| Compound | Space group | Theory | Result |
|---|---|---|---|
| Nb2VSi2 | P4/mbm | PET-OMat-S (machine-learned potential) | cell volume (Z = 2) 152.0 Å³ |
| InGaO3 II | - | r²SCAN | unit cell volume 115.1 Å³; number of atoms in the cell 10 |